Computed values

crystal	symmetry	expt.	theory	m_spin(Eu) [μ_B]
rock-salt EuTe	-	ordered moment 6.94 μB (NaCl type, for Eu, extrapolated to 0 K)	r²SCANh	6.96
monoclinic EuO₄P	P2₁/c, no. 14	-	r²SCAN	6.02